r2SCAN+rVV10 gives K4CeAc3S8 [R-3m] a convex hull distance ΔE_hull of 5 meV per atom, an atomisation energy per atom of 4.94 eV per atom, a density of 4.27 g/cm³ and a SOC-corrected formation energy of -2.173 eV per atom.